Computed values

When Mg2SnSiAs4 [I-4] is calculated with r2SCAN+rVV10, the total magnetic moment per atom is 0.00 μB/atom. We ran r²SCAN on TlCu2ZrF8 [C2/m, #12] and found that its total magnetic moment per atom is 0.08 μB/atom. When C12H12Cl2CuN2O10 [P-1] is calculated with r2SCAN+rVV10, the total magnetic moment per atom is 0.03 μB/atom. When Sr4AlRuO8 [Cmmm] is calculated with r²SCAN, the total magnetic moment per atom is 0.00 μB/atom.